Compound	Symmetry	experiment	Functional	Result
EuMgZnAs2	P3m1	-	r²SCAN	energy above hull 0.0 meV/atom; cohesive energy 3.21 eV/atom; states at Fermi level 0.07 per eV per atom; unenhanced Sommerfeld coefficient 0.80 mJ/(mol K²); density 5.69 g/cm³
UPd2Sn	Pnma	Sommerfeld coefficient 80 mJ/(mol K²) (YPd2Si type, low-temperature C/T, lowest T or extrapolated to 0 K)	r²SCAN	energy above hull 33 meV/atom; cohesive energy 4.78 eV/atom; states at Fermi level 0.77 per eV per atom; unenhanced Sommerfeld coefficient 7.28 mJ/(mol K²); density 11.63 g/cm³; formation energy with spin-orbit coupling -0.546 eV/atom
Sb16S3	R-3m	-	r2SCAN+rVV10	energy above hull 41 meV/atom; cohesive energy 2.88 eV/atom; states at Fermi level 0.11 per eV per atom; unenhanced Sommerfeld coefficient 4.9 mJ/(mol K²); density 6.18 g/cm³; formation energy with spin-orbit coupling -0.040 eV/atom
TiAu2Zn2	Cmcm	-	r²SCAN	energy above hull 40 meV/atom; cohesive energy 3.19 eV/atom; states at Fermi level 0.43 per eV per atom; unenhanced Sommerfeld coefficient 5.10 mJ/(mol K²); density 12 g/cm³; formation energy with spin-orbit coupling -0.320 eV/atom